DFT results

Na3La2UTe6 in C2/m by r2SCAN+rVV10 -> mean Bader basin volume (Na) 10.3 Å³, mean Bader basin volume (La) 23.5 Å³, mean Bader basin volume (U) 24.6 Å³, mean Bader basin volume (Te) 50.4 Å³
Bi2S3 in C2/m by r2SCAN+rVV10 -> mean Bader basin volume (Bi) 22.8 Å³, mean Bader basin volume (S) 29.7 Å³